DFT results

| Crystal | Space group | Method | Result |
|---|---|---|---|
| Rb2PtI6 | Fm-3m, #225 | DFT (PBE) | unit cell volume (36 atoms) 1540 Å³ |
| Be71Al | P-62m, #189 | DFT (r2SCAN) | unit cell volume 578.9 Å³; number of formula units Z 1 |
| Zr2NiZn3 | P63/mmc | DFT (r2SCAN) | unit cell volume 189.8 Å³; number of formula units Z 2; volume per atom 15.82 Å³ |
| NbMoSnC | P-3m1, #164 | PET-OMAD-S (machine-learned potential) | cell volume V 120.1 Å³; number of atoms in the cell 8 |
| Nb3Se2 | I4/mmm, #139 | rev-vdW-DF2 | conventional cell volume (10 atoms) 194.8 Å³; volume per atom 19.48 Å³ |
| sulvanite Cu3NbS4 | P-43m, #215 | DFT (r2SCAN) | conventional cell volume 165.0 Å³; number of formula units Z 1; volume per atom 20.63 Å³ |
| TiNb6Se13 | P6_3/m, #176 | r2SCAN+rVV10 | volume of the conventional unit cell (Z = 4) 1722 Å³; volume per atom 21.53 Å³ |
| CsCoO2 | Cc, #9 | r2SCAN+U | unit cell volume 577.0 Å³; number of atoms in the cell 32; volume per atom 18.03 Å³ |
| Ag2IBr | P4/mmm, #123 | SevenNet-0 (machine-learned potential) | unit cell volume 108.7 Å³; number of formula units Z 1 |
| NaBaP3O9 | P2_12_12_1, #19 | HSE06+D3 | unit-cell volume 764.4 Å³; number of atoms in the cell 56 |
| ordered Ba0.5Ca0.5ZrO3 | P4/mmm, #123 | SevenNet-0 (machine-learned potential) | unit cell volume (10 atoms) 149.1 Å³ |
| Ca6Pd5Zn | Immm, #71 | DFT (r2SCAN) | unit cell volume 527.5 Å³; number of formula units Z 2 |
| KTaWO6 | R3m | DFT (r2SCAN) | volume of the unit cell (hexagonal axes) 359.4 Å³; number of atoms in the cell 27 |
| YCrPt6 | P4/mmm, #123 | PET-OMat-S (machine-learned potential) | volume of the conventional unit cell (Z = 1) 130.1 Å³; volume per atom 16.26 Å³ |
| Tl2AlBO4 | R3, #146 | hybrid DFT (HSE06) | cell volume (hexagonal axes) 310.3 Å³; number of atoms in the cell 24 |
| Bi10Cu11Sb2S23 | Pm, #6 | DFT (r2SCAN) | unit cell volume 1043 Å³; number of atoms in the cell 46 |